Simulation summary

Q: What does r2SCAN give for the Nb-V-Mo compound Nb$_5$V$_2$Mo$_5$ in #12?
A: The formation energy per atom is -0.07 eV per atom.

Q: What does LDA give for BaScAgS$_2$Te in #63 (remark: doubtful: it includes the strain energy of another functional's geometry)?
A: The formation energy per atom is -1.41 eV per atom.

Task: estimate the r2SCAN result for NiRhCu in P21/m.
Answer: formation energy per atom 0.04 eV per atom

Q: What does r2SCAN give for LaY4 in Cmmm?
A: The formation energy per atom is 0.05 eV per atom.

Q: What does r²SCAN+U give for AgFe(SeO4)2 in C2/m?
A: The formation energy per atom is -0.91 eV per atom.

Task: estimate the r²SCAN+SOC result for the Zr-Ru compound Zr$_4$Ru in #87 (remark: doubtful: it includes the strain energy of another functional's geometry).
Answer: formation energy per atom -0.28 eV per atom

Task: estimate the HSE06 result for alpha-quartz-type GaAsO$_4$ in #152.
Answer: formation energy per atom -1.58 eV per atom
When it is measured, the formation enthalpy is -240.6 kcal/mol (298 K).

Q: What does r2SCAN give for the Ir-Cu-Ga-Al compound IrCuGaAl in #67?
A: The formation energy per atom is -0.56 eV per atom.

Task: estimate the r²SCAN+U result for sodium thallium nickel fluoride (NaTlNiF$_6$) in #163.
Answer: formation energy per atom -2.33 eV per atom

Q: What does r2SCAN give for SiO2 in C2/m?
A: The formation energy per atom is -3.00 eV per atom.
Experimentally, SiO2 (alpha quartz, P3121) has a formation enthalpy of -910.94 kJ/mol.

Q: What does LDA give for hafnium niobium carbide (HfNbC$_2$) in #59 (remark: doubtful: it includes the strain energy of another functional's geometry)?
A: The formation energy per atom is -0.88 eV per atom.

Q: What does r2SCAN give for the Sm-Rh-Hg compound Sm$_{11}$Rh$_4$Hg$_9$ in #65?
A: The formation energy per atom is -0.69 eV per atom.